First-principles data

formula, space group, system, theory, surface energy γ [J m⁻²]
BaSi(PO4)2, C2/m, "(11-2) surface, ending in O over O and 2 O", r2SCAN, 0.69
NaIn8 (110) surface, "I4/mmm, #139", -, r2SCAN, 0.35